Computed values

Q: What does BSE on r²SCAN give for Si2ON2 (Cmc21)?
A: The linear dichroism of the O K edge is 3.15 Mb and the depth of the O K edge's first peak under the conduction band by the Bethe-Salpeter equation is 0.4 eV.

Task: estimate the BSE on r²SCAN result for trigonal Ag2Zr(PO4)2 (No. 147).
Answer: linear dichroism of the O K edge 0.76 Mb and depth of the O K edge's first peak under the conduction band by the Bethe-Salpeter equation 1.4 eV

Q: What does BSE on r²SCAN give for (OF2)(CF4) (Imm2)?
A: The linear dichroism of the O K edge is 24.55 Mb and the depth of the O K edge's first peak under the conduction band by the Bethe-Salpeter equation is 10.2 eV.